formula, symmetry, system, method, result
ordered CaI1.5Cl0.5, "C2/m, No. 12", -, r2SCAN+rVV10, valence-band density-of-states effective mass 2.9 m₀; N_v at 300 K 1.3e+20 cm⁻³; energy separation ΔE to the next valence band 0.00 eV
BaHIO, "P63mc, No. 186", external pressure of 1.5 GPa, LDA, mean electronic dielectric constant ε_∞ 3.561; zero-frequency electronic refractive index (directional average) 1.887; Δn (n_e − n_o) 0.023